A neutral Al monovacancy in triclinic Al12Fe7 in P-1, #2 (2i, frac. coords. 0.35 0.98 0.16, μ_Al at the Al-rich limit) was studied in r2SCAN, where its unrelaxed formation energy equals 2.03 eV and its change of net moment equals 0.0 μB.

Within r²SCAN+rVV10, tetragonal K2AsBr5 in I4mm, #107 is found to have a mean Bader charge (K) of 0.87 e, a mean Bader charge (As) of 1.02 e and a mean Bader charge (Br) of -0.55 e.